Within r²SCAN, with independent particles, quadruple perovskite TmCu3Mn4O12 [Im-3, No. 204] is found to have an optical constant k of the film at 193 nm of 0.95 and a n_film(193 nm) of 1.64.

Lu2Ir5InB2 [Cmmm] was studied in r²SCAN, with independent particles, where its optical constant k of the film at 193 nm equals 2.02, its n_film(193 nm) equals 2.24 and its thickness for OD 3 at 193 nm equals 51 nm.

Within r²SCAN with the gap of HSE06, with independent particles, FeGa2N3 [Cmc21, No. 36] is found to have an optical constant k of the film at 193 nm of 1.15 and a n_film(193 nm) of 2.12.

Within r²SCAN+rVV10 with the gap of HSE06, with independent particles, Ca5Cu2N4 [P4/ncc, No. 130] is found to have an optical constant k of the film at 193 nm of 1.06 and a n_film(193 nm) of 1.82.